Calculated properties

Task: estimate the r²SCAN + SOC result for Fe2 Ti1 V1 (Fm3̄m, No. 225).
Answer: spin magnetisation 0.29 T

Q: What does LDA against the same structure relaxed again give for CsCl-type cesium auride (Pm3̄m, No. 221) (compare: structure)?
A: The total energy in the local density approximation minus that of the lower structure in the attempt's report is 61 meV atom⁻¹.

Q: What does r²SCAN + SOC give for Ti5NbAl6 (Immm)?
A: The local orbital moment on Nb for spin quantisation along the a axis is -0.006 Bohr magnetons and the μ_orb of Nb (spins ∥ b) is -0.006 Bohr magnetons.

Task: estimate the r²SCAN+rVV10 result for the Ba4 P2 S1(100) surface (I4̄2d, No. 122) (remark: may be polar).
Answer: γ_surf 0.8 J/m²

Q: What does r2SCAN give for the Dy1 Ga1 Zn1(112̄4) surface (P6₃/mmc, No. 194)?
A: The work function φ is 3.7 eV.

Q: What does r2SCAN give for Ag₂S₂O₇ (silver pyrosulfate) (P1̄, No. 2)?
A: The electron density-of-states effective mass is 0.51 m_e, the effective density of states in the conduction band at 300 K is 9e+18 cm^-3, the E_CB2 − E_CB1 is 1.90 eV, the effective mass (holes) is 6.2 m_e, the m*_DOS,h is 8.4 m_e and the valence band effective density of states Nv at 300 K is 6.1e+20 cm^-3.

Q: What does r2SCAN give for Al13 Os4 (C2/m, No. 12)?
A: The resistivity × MFP, worst axis is 58.6 ×10⁻¹⁶ Ω m².

Q: What does r²SCAN+rVV10 give for CdSn2Br6 (R-3m)?
A: The conduction-band effective mass is 0.39 m_e.

Q: What does r2SCAN give for SrCaZn (I4mm)?
A: The unscreened Drude ħω_p is 3.96 eV, the lowest plasmon energy is 9.44 eV, the localised surface plasmon Q factor (−ε1/ε2) for 633 nm light is 1.5, the solar absorptance αs (opaque) is 32 %, the luminous transmittance of a 10 nm thick film is 55 % and the hyperbolic bandwidth is 0.00 eV.

Task: estimate the r2SCAN result for Co3 Fe2 Ge1 (P3̄m1, No. 164).
Answer: a 4.024 Å, cell length c 9.886 Å, density 8.653 g/cm³ and mean nearest-neighbour (NN) spacing 2.451 Å

Task: estimate the r2SCAN result for Ni3InGe2 (P6/mmm).
Answer: In quadrupolar coupling constant CQ (absolute value) 725 MHz, highest nuclear quadrupole resonance frequency of indium 121 MHz, main component Vzz of the EFG tensor at Ge -14.9 ×10²¹ V/m², quadrupole asymmetry parameter for germanium 0.00, Ge quadrupolar coupling constant CQ (absolute value) 70.4 MHz and highest nuclear quadrupole resonance frequency of germanium 11.7 MHz

Q: What does r2SCAN give for Au1 Ba2 In7 (P4mm, No. 99)?
A: The Im ε_inter at ħω = 0.5 eV is 44, the Im ε_inter at ħω = 0.75 eV is 29, the Im ε_inter at ħω = 1 eV is 19, the Im ε_inter at ħω = 1.25 eV is 23, the Im ε_inter at ħω = 1.5 eV is 30 and the Im ε_inter at ħω = 2 eV is 21.

Task: estimate the r2SCAN result for the (11-20) surface of MgTiN2 (R-3m) (4.5 Å film).
Answer: conduction band minimum below the vacuum level 3.7 eV

Task: estimate the r²SCAN+rVV10 result for S7 Te1 W4 (R3m, No. 160).
Answer: E_form -0.8 eV/atom

Q: What does r²SCAN with HSE06 band edges give for O on As's site in chalcopyrite ZnSiAs2 (I-42d) (in the growth that favours it most)?
A: The formation energy in the +1 charge state with the Fermi level at the valence band maximum is 1.63 eV, the formation energy in the 0 charge state with the Fermi level at the valence band maximum is 3.06 eV, the formation energy in the -1 charge state with the Fermi level at the valence band maximum is 3.80 eV, the formation energy in the -2 charge state with the Fermi level at the valence band maximum is 5.72 eV and the formation energy in the -3 charge state with the Fermi level at the valence band maximum is 7.53 eV.

Task: estimate the r²SCAN+rVV10 result for K6CaCl8 (Fm-3m).
Answer: 3p orbital population per K atom (occupied states) 6.0, barycentre of the filled part of the K 3p band referenced to the valence band edge Ev -10.77 eV, 3p orbital population per Cl atom (occupied states) 5.8 and barycentre of the filled part of the Cl 3p band referenced to the valence band edge Ev -0.51 eV

Task: estimate the HSE06 result for La1 Na1 Te2 (R3̄m, No. 166).
Answer: conduction-band effective mass 0.45 m_e

Task: estimate the r2SCAN result for SrIrIn4 (Pmma).
Answer: Im ε_inter at ħω = 3 eV 13 and Im ε_inter at ħω = 5 eV 7.0

Task: estimate the r²SCAN+rVV10 result for Bi3 La4 (I4̄3d, No. 220).
Answer: E_form -1.1 eV/atom

Task: estimate the r²SCAN+rVV10 result for VC₁₀O₆N₃H₈ (C2, No. 5).
Answer: energy separation ΔE to the next valence band 0.07 eV

Q: What does MS1 give for Mo2 S1 Te3 (P3̄m1, No. 164) (P3m1 atomic arrangement with 14% mixed pairs) (remark: doubtful: it includes the strain energy of another functional's geometry)?
A: The E_form is -0.4 eV/atom.

Task: estimate the r2SCAN result for C1 Co2 Ru1 Sc1 (P4/mmm, No. 123).
Answer: closest Co–C contact distance 1.92 Å, closest Ru–C contact distance 2.01 Å and closest Sc–Ru contact distance 2.71 Å

Task: estimate the r²SCAN+rVV10 result for the Mo (110)/1L α-In₂Se₃ (octahedral In down) junction (remark: the sheet didn't stay whole).
Answer: unrelaxed work of adhesion 5.022 J/m², interfacial separation d_int 1.957 Å, work function Φ of the contact 4.674 eV and change in vacuum level upon adsorption of the 2D material -0.285 eV

Q: What does PBEsol give for In2 La1 Pd8 (P1̄, No. 2) (remark: doubtful: it relaxed to a cell whose proportions differ from the given one's by over 8%)?
A: The density of states N(E) averaged over approximately EF ± 0.4 eV is 0.432 states/eV per atom, the Hill shear modulus is 38.82 GPa, the VRH-averaged elastic modulus E is 106.8 GPa, the Poisson's ratio (Hill) is 0.375, the longitudinal acoustic velocity (polycrystalline average) is 4.195 km/s and the S-wave velocity of the polycrystalline material is 1.877 km/s.